orthorhombic Ba2SiO4 (0 1 1) surface (space group Pnma, #62) by DFT-r2SCAN -> surface energy 0.84 J/m²
Y4ZrRh2N (1 0 0) surface (space group C2/c, #15) by DFT-PBEsol -> surface energy 1.36 J/m²
FePdNi4 (1 0 0) surface (space group C2/m, #12), film 15.1 angstroms in thickness by DFT-PBEsol -> surface energy 2.59 J/m²
Ba3Y4O9 (10-12) surface (space group P6322, #182) by DFT-r2SCAN -> surface energy 1.03 J/m²
MgZr3Ti2 (space group P4/mmm), (110) surface, 4.3 Å film by DFT (LDA) (remark: doubtful: it includes the strain energy of another functional's geometry) -> surface energy 1.67 J/m²
orthorhombic SrRuO3 (1 2 0) surface by DFT-r2SCAN -> surface energy 1.47 J/m²
LiAsTeO6 (space group P-31c), (0001) surface by DFT-r2SCAN (remark: may be polar) -> surface energy 0.99 J/m²
As2OS2 (0 0 1) surface (space group P4/nmm, #129) by r²SCAN+rVV10 (remark: perhaps lowered by a distortion) -> surface energy 0.26 J/m²